DFT results

According to GGA-PBEsol, CdHg2ZnS4 (Ama2) has a formation enthalpy of -0.42 eV atom⁻¹. At the r²SCAN level, Li2YSbS4 (Imma) shows a formation enthalpy of -1.42 eV atom⁻¹. At the r²SCAN level, TaNb2Ru2N5 (P3m1) shows a formation enthalpy of -0.37 eV atom⁻¹. According to HSE, Ag2B2TeSe3 (C2) has a formation enthalpy of -0.08 eV atom⁻¹. At the GGA-PBEsol level, BaAu2AlSn (P4/nmm) shows a formation enthalpy of -0.64 eV atom⁻¹. At the r²SCAN level, ZrFeZn11 (C2/m) shows a formation enthalpy of -0.12 eV atom⁻¹. At the r²SCAN level, V2Pd5Pt (Pbam) shows a formation enthalpy of -0.33 eV atom⁻¹. At the r2SCAN+rVV10 level, Cs3Y3NpSe8 (R-3m) shows a formation enthalpy of -1.97 eV atom⁻¹. According to DFT-LDA, NaLiMn2Cl6 (R3) has a formation enthalpy of -1.41 eV atom⁻¹. According to r²SCAN, rock-salt lead polonide has a formation enthalpy of -0.36 eV atom⁻¹. According to r2SCAN+rVV10, K4Au2BiSb (Amm2) has a formation enthalpy of -0.54 eV atom⁻¹. At the r2SCAN+U level, Fe3(BO3)2 (Pnnm) shows a formation enthalpy of -2.04 eV atom⁻¹. At the r²SCAN level, WTe3O12 (P2) shows a formation enthalpy of -1.20 eV atom⁻¹. At the r²SCAN level, Ta3TiW4 (P4/mmm) shows a formation enthalpy of -0.03 eV atom⁻¹. According to GAM, NaGaH4 (sodium gallium hydride) (F-43m) has a formation enthalpy of 0.02 eV atom⁻¹. At the SCAN level, Pd2AuSn (Fm-3m) shows a formation enthalpy of -0.38 eV atom⁻¹. At the DFT-LDA level, Ni5CuAl4 (P4/mmm) (remark: doubtful: it includes the strain energy of another functional's geometry) shows a formation enthalpy of -0.55 eV atom⁻¹. At the r2SCAN+D3(BJ) level, LaInSi (Pmmm) (remark: doubtful: it includes the strain energy of another functional's geometry) shows a formation enthalpy of -0.63 eV atom⁻¹. According to SOGGA11, IrNiCuAl (F-43m) has a formation enthalpy of -0.41 eV atom⁻¹. At the HSE06+D3 level, (NH4)8MnO4(IO4)7 (P-4) shows a formation enthalpy of -0.42 eV atom⁻¹. According to r²SCAN, SnGe6Si (Amm2) has a formation enthalpy of 0.05 eV atom⁻¹. At the r2SCAN+rVV10 level, C3H7ClN8 (P-1) shows a formation enthalpy of -0.09 eV atom⁻¹. According to MACE-MPA-0 (machine-learned potential), RbPbBr3 (Pnma) has a formation enthalpy of -1.45 eV atom⁻¹. According to r²SCAN, EuCu2Sb2 (P4/nmm) has a formation enthalpy of -0.51 eV atom⁻¹. According to r²SCAN, Y3FeNi8 (R-3m) has a formation enthalpy of -0.28 eV atom⁻¹. According to r²SCAN, Hf4Ge2N3 (P-3m1) has a formation enthalpy of -1.17 eV atom⁻¹. According to r²SCAN, NdTa2N4 (Pnma) has a formation enthalpy of -1.42 eV atom⁻¹. According to r²SCAN, YbNiIn4 (Cmcm) has a formation enthalpy of -0.40 eV atom⁻¹. At the r²SCAN level, La2GeMoO8 (I-4) shows a formation enthalpy of -2.87 eV atom⁻¹. At the DFT-LDA level, PdPt3Ni4Ge2Ti2 (I4mm) (remark: doubtful: it includes the strain energy of another functional's geometry) shows a formation enthalpy of -0.41 eV atom⁻¹. At the r²SCAN level, Ba6Au3In (P21/m) shows a formation enthalpy of -0.58 eV atom⁻¹. At the PET-OMAD-S (machine-learned potential) level, rock-salt rubidium chloride shows a formation enthalpy of -1.98 eV atom⁻¹. Measurements on it find a formation enthalpy of -430.5 kJ/mol (298 K).